DFT results

1. rhodium germanide (Rh17Ge22) (space group I-42d): DFT-r2SCAN mean Bader charge (Rh) -0.50 e, mean Bader charge (Ge) 0.38 e
2. Cd2Si2AsP3 (space group C2), conduction electrons: r2SCAN with spin–orbit coupling highest power factor over relaxation time (with a coefficient of at least 100 microvolt per K, 300 K) 3.0 ×10¹⁰ W/(m K² s), highest power factor over relaxation time (with a coefficient of at least 100 microvolt per K, 600 K) 23 ×10¹⁰ W/(m K² s)
3. Ba2MnB6O12 (space group R-3): r2SCAN+U energy above hull 0.0 meV/atom, density 3.94 g/cm³
4. Al4GeC4 (space group P63mc): DFT-r2SCAN magnetic moment 0.0 μB per atom